First-principles data

At the r²SCAN with HSE06 band edges level, a substitutional nitrogen impurity at the oxygen site in GeSi2O6 in No. 15 (site 8f at 0.11 0.3 0.15, in the growth that favours it most) (remark: further charges may be stable) shows a defect formation energy ΔHD,q (q = 0, EF = EV) of 3.12 eV and a defect formation energy ΔHD,q (q = -1, EF = EV) of 6.68 eV.
According to r²SCAN+rVV10, PbScTe2 in R-3m has a volume per atom of 30.5 A^3/atom.
At the r²SCAN+U+rVV10 level, CsTlCo2Br8 in No. 2 shows a distance between the nearest cobalt and bromine atoms of 2.32 angstrom, a distance between the nearest thallium and bromine atoms of 3.24 angstrom and a distance between the nearest cesium and bromine atoms of 3.69 angstrom.
At the r2SCAN level, InGa2Sn in No. 59 shows an average In Bader charge of 0.12 e, an average Ga Bader charge of -0.06 e and an average Sn Bader charge of 0.01 e.
At the rev-vdW-DF2 level, CdI2-type hafnium ditelluride shows a mass density of 8.03 g/cm³, an energy above the convex hull of competing phases of -92 meV per atom and a density of states at the Fermi level of 0.29 per eV per atom.
According to r²SCAN+D3(BJ), Ga4Se3S in No. 186 (+1.2% uniaxial strain along [1-100]) has a volume per atom of 23.9 A^3/atom.
According to r2SCAN, PuHSe in No. 187 has a main component Vzz of the EFG tensor at H of -0.50 ×10²¹ V/m², a H-site field-gradient asymmetry parameter of 0.06, a modulus of the hydrogen nuclear quadrupole coupling e²Qq/h of 0.034 MHz, a position of the highest-frequency peak in the hydrogen NQR spectrum of 0.026 MHz, a main component Vzz of the EFG tensor at Se of 4.65 ×10²¹ V/m² and a Se-site field-gradient asymmetry parameter of 0.02.
According to HSE06, BaRhSO6 in P312 (+1.5% shear strain between [0001] and [11-20]) has a largest single-site spin moment (m_max) of 0.643 μ_B.
At the revPBE+D3 level, carobbiite (potassium fluoride) shows a highest zone-centre mode frequency (LO/TO splitting included) of 308 cm^-1 and a wavenumber of the LO mode at the zone centre of 308 cm^-1. When it is measured, the zone-centre LO phonon is 324 cm⁻¹.
At the r²SCAN+SOC level, SrCuSeF in P4/nmm shows an intrinsic carrier density at 900 K of 1.8e+15 per cm³.
At the r2SCAN level, FePd5Cu4 in No. 123 shows a Fe atomic magnetic moment μ(Fe) of 3.46 μ_B.
According to r2SCAN, Lu5Co4Ge10 in No. 127 has an average Lu Bader charge of 1.63 e, an average Co Bader charge of -0.55 e and an average Ge Bader charge of -0.59 e.
According to r2SCAN, Y2AgF7 in R-3m has a strongest IR peak position of 264 cm^-1, an integrated intensity of the strongest infrared absorption band of 1144 km/mol, a total IR intensity of 2967 km/mol and a maximum polar LO phonon wavenumber of 575 cm^-1.
At the LDA level, ScOI (scandium oxyiodide) in No. 12 shows a calculated E_gap of 1.82 eV.
According to r²SCAN+rVV10, Au2TeS in No. 8 has a heat of formation of -0.06 eV atom⁻¹.
At the r2SCAN level, a (001)-oriented BaGa2As2 surface in No. 10 shows an E_surf of 0.45 J/m^2.
At the r²SCAN+rVV10 with HSE06 band edges level, V3B2(110) (P4/mbm) on a Nd2O2Se(01-11) (P-3m1) substrate (remark: this method failed a lab check: a barrier's change between two metals on one substrate; 4f levels left out) shows a Schottky barrier height for electrons of 0.684 eV and a Schottky barrier height for holes of 2.30 eV.
According to r2SCAN, PbCdSSe in R-3m has a heat of formation of -0.66 eV atom⁻¹.
According to PBEsol, CaLa2Zn in No. 99 has a ρ0λ averaged over transport directions of 14.57 10⁻¹⁶ Ω m², an ab-plane ρ × λ of 13.34 10⁻¹⁶ Ω m², a ρλ product along [001] of 17.88 10⁻¹⁶ Ω m², a ν (Hill average) of 0.214, a longitudinal acoustic velocity (polycrystalline average) of 3.249 km s⁻¹ and an aggregate shear-wave velocity VS of 1.960 km s⁻¹.
At the r2SCAN level, a (0001)-oriented Zr5Al3 surface in No. 193 (terminated by Zr3Al3 over 2 Zr) shows a workfunction of 4.07 eV. In the lab, Zr5Al3 (phase not stated) shows a work function of 3 eV (1550 K, approximate).
At the r²SCAN+U level, Mo19O49 in No. 1 shows a largest local moment of 1.60 μ_B, a net magnetization of 0.00 T and an energy advantage of parallel spin alignment over the best alternative arrangement of -16 meV per magnetic atom.
At the HSE06 level, a (001)-oriented ZrNiSi2 surface in No. 63 (3.8 Å film) shows an electronic density of states near the Fermi level (within about 0.2 eV) of 0.390 states/eV per atom.
According to r²SCAN+SOC, neutral nitrogen at an interstitial site in LaRuPd2Al4 in No. 166 (32-atom cell) has an electronic density of states near the Fermi level (within about 0.4 eV) of 0.350 states/eV per atom.
According to r²SCAN+rVV10 with HSE06 band edges, Al on Si's site in Ag2CdSiTeSe3 in Cm has a no. of unpaired electrons for defect charge 0 of 1 and a no. of unpaired electrons for defect charge -1 of 0.00.